DFT (r2SCAN) predicts that the 119Sn Mössbauer spectrum of La$_{5}$SbSn$_{2}$ in I4/mcm, No. 140 has a Sn IS vs. CaSnO$_{3}$ or SnO$_{2}$ of 1.93 mm/s, a Sn Mössbauer ΔE$_{Q}$ of -1.07 mm/s, an electric field gradient V$_{zz}$ at Sn of 11.7 ×10²¹ V/m² and a tin electric field gradient (EFG) asymmetry parameter of 0.83.
r2SCAN+rVV10 gives β-NaFeO2-type GaLiSe$_{2}$ a bulk modulus B of 41 GPa.
DFT (r2SCAN) predicts that CeTl3Cl7 in No. 8 has a r2SCAN gap without SOC of 1.03 eV.
PBEsol+DMFT gives Al$_{2}$MnRu$_{3}$ in P4/mmm, No. 123 (lattice parameters set to MnCo$_{3}$Al$_{2}$ values) a long-time d-shell moment in the paramagnet (maximum over sites) of 1.776 Bohr magnetons and a largest instantaneous d-electron local moment of 2.505 Bohr magnetons.
DFT (r2SCAN) gives Ca2LaCu6 in P6/mmm (remark: metallic, and in good metals electrons carry most of the heat) a B/G ratio of 2.99, a speed of longitudinal sound waves of 4.04 km s⁻¹, a transverse sound velocity of 1.94 km s⁻¹, an average sound velocity of 2.18 km s⁻¹, a T$_{Debye}$ of 240 K and a minimum lattice thermal conductivity of 0.60 W/m·K.
r2SCAN+rVV10 predicts that C$_{6}$H$_{10}$CuLi$_{2}$O$_{11}$ in P$\bar{1}$, No. 2 has a cell volume per atom of 9 Å³/atom.
r2SCAN+U+rVV10 predicts that Br$_{8}$CsPb$_{2}$V in P$\bar{1}$, No. 2 has an electric field gradient V$_{zz}$ at Cs of -3.07 ×10²¹ V/m², a cesium electric field gradient (EFG) asymmetry parameter of 0.91, a magnitude of e²qQ/h at the Cs site of 0.255 MHz, a highest ν$_{NQR}$(Cs) of 0.050 MHz, an electric field gradient V$_{zz}$ at Pb of -9.24 ×10²¹ V/m² and a lead electric field gradient (EFG) asymmetry parameter of 0.33.
PET-MAD-S 1.6 (machine-learned potential) predicts that Cd substituting for Au (next to 10 Au and 2 Sc) in ScAu5 in P-62m (1 in 30) has a substitutional energy of -0.4 eV.
DFT (r2SCAN) predicts that the (321) surface of GaTa$_{2}$ in I4/mcm, No. 140 has a work function φ of 4.1 eV.
DFT (r2SCAN) gives Fe$_{4}$GaMn in P$\bar{3}$m1, No. 164 a crystal density of 7.86 g/cm3, a decomposition energy (negative if stable) of 42 meV atom⁻¹, an atomization energy per atom of 4.18 eV atom⁻¹ and an electronic DOS g(E$_{F}$) of 0.62 per eV per atom.
r2SCAN with HSE06 band edges gives a selenium antisite on the zinc site (SeZn) in ordered Mg$_{0.125}$Zn$_{0.875}$Se in F$\bar{4}$3m, No. 216 (Wyckoff position 4b at (0.5, 0.5, 0.5)) an ε(+1/+2) − E$_{v}$ of 0.27 eV, an E$_{c}$ − ε(+1/+2) of 2.22 eV, an ε(0/+1) − E$_{v}$ of 0.70 eV, an E$_{c}$ − ε(0/+1) of 1.79 eV, an ε(−1/0) − E$_{v}$ of 1.95 eV and an E$_{c}$ − ε(−1/0) of 0.54 eV.
r2SCAN+rVV10 predicts that AsSb$_{2}$Sn$_{3}$ in I4/mmm, No. 139 has a real part of the dielectric constant at a wavelength of 633 nm of -34 and a dielectric loss factor ε″ at 633 nm wavelength of 31.